Crystal; Space group; Case; Theory; Result
LN-type ZnTiO3; -; uniaxial strain ε = -1.5% along [0001]; HSE06+BSE; "binding energy of the lowest Q = 0 exciton 0.475 eV; lowest bright exciton energy 4.252 eV; refractive index at 589 nm including excitonic effects 2.454"
MgCd4S2Te3; R3m; -; DSH; calculated band gap 1.32 eV